Simulation summary

Mg₂O₄Si in Pbam / derived from a search for surface states (r²SCAN) (remark: may differ on a face or cut of like energy) / surface-to-bulk band gap ratio (semilocal DFT) 76 %